First-principles data

crystal	space group	method	result
Sr2IrCu	#160	r2SCAN+rVV10	shear modulus 13.3 GPa; Young's modulus 35.0 GPa; Poisson ratio 0.32; density 5.87 g/cm³; hydrostatic bulk modulus 27.8 GPa; universal anisotropy index 5.5
Si3As4	#215	r2SCAN	shear modulus 46 GPa; Young's modulus 113 GPa
Ca2MgAl	#225	r2SCAN	shear modulus 23.1 GPa; Young's modulus 56.5 GPa; Poisson ratio 0.22; density 1.96 g/cm³; hydrostatic bulk modulus 33.8 GPa; universal anisotropy index 3.0
Mg36MoIr17	#123	r2SCAN	shear modulus 52 GPa; Young's modulus 128 GPa